When La2AlSiH3 [Amm2] is calculated with DFT-r2SCAN, the V/N is 16.1 Å³/atom. When Fe2Se3S [Pm] is calculated with DFT-PBE, the V/N is 15.9 Å³/atom. When Na2BiCuCl6 [R3] is calculated with r²SCAN+rVV10, the V/N is 25.2 Å³/atom. We ran PET-OMat-S (machine-learned potential) on TaNbMo2 [Fm-3m] and found that its formation energy per atom is -0.14 eV/atom. We ran r²SCAN+U on K2NiIO6 [P1] and found that its calculated minimum vertical gap between the valence and conduction bands is 0.76 eV. We ran DFT-PBE on cubic barium fluoride [Fm-3m] and found that its low-frequency dielectric constant is 8.8. In experiments on BaF2 (Fm-3m), the static permittivity is 7.32 (292 K, 500 Hz to 100 GHz). When LaTe5 [P4/nmm] is calculated with r²SCAN+rVV10, the crystallographic density Dx is 6.55 g/cm³, the E_hull (compound itself excluded from the hull) is 57 meV per atom, the cohesive energy per atom is 3.57 eV/atom and the total DOS at the Fermi energy is 0.48 per eV per atom. We ran DFT (LDA) on a sheet of PbI2 (two layers, turned 180°, I over I) and found that its adhesion energy between the two layers is 0.062 J/m^2.